Calculated properties

We ran r²SCAN+rVV10 on CuW6Ta (P4/mmm) and found that its unit cell volume (8 atoms) is 125.1 Å³.
When Cs2LiAg3F6 (C2) is calculated with r2SCAN, the unit cell volume is 423.3 Å³, the number of atoms in the cell is 24 and the volume per atom is 17.64 Å³.
We ran PET-OMat-S (machine-learned potential) on BaAgI2Br (C2) and found that its unit cell volume is 811.7 Å³ and its number of formula units Z is 4.
We ran r2SCAN on Ti4C (R-3m) and found that its unit cell volume (hexagonal axes) is 225.5 Å³, its number of formula units Z is 3 and its volume per atom is 15.03 Å³.
When MoBi14O24 (I4/m) is calculated with r2SCAN, the unit cell volume is 1277 Å³ and the number of atoms in the cell is 78.
When TiThBa2O6 (Fm-3m) is calculated with r²SCANh, the unit cell volume is 616.0 Å³, the number of formula units Z is 4 and the volume per atom is 15.40 Å³.
When Cd2Ag3 (C2/m) is calculated with r2SCAN, the unit cell volume (10 atoms) is 184.2 Å³.
We ran PBEsol on Au2MnBa (P4/mmm) and found that its unit cell volume is 87.28 Å³ and its number of atoms in the cell is 4.
When Ni(CN)2 (C2/m) is calculated with r2SCAN, the unit cell volume (20 atoms) is 304.0 Å³ and the volume per atom is 15.20 Å³.
We ran r²SCAN+rVV10 on AgGdS2 (R-3m) and found that its unit cell volume (hexagonal axes) is 256.3 Å³ and its number of formula units Z is 3.
When Zn4CdTe5 (I-4) is calculated with HSE06, the unit cell volume is 603.5 Å³ and the number of formula units Z is 2.
We ran PBEsol on Pd8Sn3 (C2/m) and found that its unit cell volume (Z = 2) is 350.0 Å³ and its volume per atom is 15.91 Å³.
We ran r2SCAN on Hf2B2N (P-6m2) and found that its unit cell volume is 211.6 Å³, its number of formula units Z is 4 and its volume per atom is 10.58 Å³.
When ThBaO3 (I4/mmm) is calculated with r2SCAN, the unit cell volume is 740.0 Å³ and the number of formula units Z is 8.
When InScNa2Br6 (R3) is calculated with PET-OMat-S (machine-learned potential), the unit cell volume (hexagonal axes, Z = 3) is 992.5 Å³ and the volume per atom is 33.08 Å³.
When C4H8N10O8 (P-1) is calculated with r²SCAN+D3(BJ), the unit cell volume (30 atoms) is 283.8 Å³.
We ran PET-OMat-S (machine-learned potential) on CGeSi3 (R3m) and found that its unit cell volume (hexagonal axes) is 499.6 Å³ and its number of formula units Z is 6.
When HfCl4 (P2/c) is calculated with rev-vdW-DF2, the unit cell volume is 266.0 Å³ and the number of formula units Z is 2.
When PdCs2C2 (P-3m1) is calculated with PET-OMAD-S (machine-learned potential), the unit cell volume (Z = 1) is 141.1 Å³.
We ran HSE06 on InTi2Te4 (P2/m) and found that its unit cell volume (7 atoms) is 215.4 Å³.
When Ti2S3Se (P3m1) is calculated with rev-vdW-DF2, the unit cell volume is 119.5 Å³, the number of formula units Z is 1 and the volume per atom is 19.92 Å³.
We ran r²SCANh on Zn16Mg7SrN16 (P-3m1) and found that its unit cell volume is 448.0 Å³ and its number of atoms in the cell is 40.
We ran AM05 on Al2Ga5InP6Sb2 (Pm) and found that its unit cell volume (16 atoms) is 372.9 Å³ and its volume per atom is 23.30 Å³.
We ran TPSS on MgGa (P-6m2) and found that its unit cell volume is 39.21 Å³ and its number of formula units Z is 1.